Calculated properties

compound & space group & system & functional & remark & result & experiment \\
\hline
monoclinic Ca$_{2}$Zn$_{3}$Ga$_{2}$ & C2/m, monoclinic & - & r2SCAN meta-GGA & - & enthalpy of formation -0.4 eV per atom & - \\
monoclinic C$_{26}$H$_{20}$CoN$_{10}$S$_{2}$ & C2/m, monoclinic & - & r2SCAN+rVV10 shifted to the HSE06 gap & - & static index of refraction (electronic only) 1.77; electronic dielectric constant 3.14; refractive index at a wavelength of 589 nm 1.80; optical birefringence (λ → ∞) 0.274; birefringence at 589 nm 0.295; constringence 33 & - \\
Al2Si2O7 & C2/c & Nd on Al's site, in the growth that favours it most & r2SCAN with HSE06 band edges & further charges may be stable & formation energy at the VBM for charge state +1 0.80 eV; formation energy at the VBM for charge state 0 2.55 eV; formation energy at the VBM for charge state -1 8.96 eV; formation energy at the VBM for charge state -2 15.16 eV & - \\
trigonal PaSeSBr & P3m1, trigonal & - & HSE06 hybrid DFT & - & calculated VBM–CBM gap 2.1 eV & - \\
TiGe$_{2}$/diamond(001) & - & - & r2SCAN with HSE06 band edges & this method failed its lab check & Schottky barrier Φ$_{n}$ 3.71 eV; Schottky barrier Φ$_{p}$ 1.58 eV & - \\
tetragonal MoCr$_{2}$Mn$_{2}$ & I4/mmm, tetragonal & no spin & r2SCAN+rVV10 & - & enthalpy of formation 0.3 eV per atom & - \\
CdZn3S4 & I-42m & - & r2SCAN meta-GGA & - & bulk elastic modulus 73 GPa & - \\
orthorhombic La$_{2}$IrCuSn$_{4}$ & Amm2, orthorhombic & - & r2SCAN meta-GGA & - & enthalpy of formation -0.7 eV per atom & - \\
inverse spinel Zn$_{2}$SnO$_{4}$ & Imma, orthorhombic & Sb$_{Sn}$ defect & HSE06 hybrid DFT & - & E(+/0) - E$_{VBM}$ 2.79 eV; E$_{CBM}$ - E(+/0) 0.03 eV & - \\
tetragonal SrZn$_{2}$Ge$_{2}$ & I4/mmm, tetragonal & - & r2SCAN meta-GGA & - & ε′(633 nm) -6.1; imaginary permittivity ε″ at 633 nm 8.5 & - \\
scheelite-type YVO$_{4}$ & - & - & HSE06+BSE & - & E$_{b}$ (lowest direct exciton) 1.048 eV; E$_{opt}$ (first bright exciton) 3.856 eV; n$_{BSE}$(589 nm) 2.251 & YVO4 (I41/amd): refractive index 1.97 (at 800 nm) \\
cubic Ba$_{2}$TiNbO$_{6}$ & Fm-3m, cubic & - & r2SCAN+U & - & wavelength of the reflectance dip 750 nm; reflectivity at the bottom of the spectral dip 1 % & - \\
cubic TiCu$_{2}$ & Fd-3m, cubic & - & EAM (force field) & without LO-TO splitting & top zone-centre optical mode 371 cm-1 & - \\
WV2TaC4 & R3m & - & PET-OMat-S (machine-learned potential) & - & lowest optical phonon frequency at Γ (imaginary shown as negative) 71.10 cm-1 & - \\
perovskite DyGaO$_{3}$ & - & - & HSE06 hybrid DFT & 4f levels left out & calculated E$_{g}$^dir 5.80 eV & - \\
rhombohedral HgInSbTe & R3m, rhombohedral & - & HSE06 hybrid DFT & - & calculated E$_{g}$^dir 0.20 eV; calculated band gap including spin-orbit coupling 0.00 eV & - \\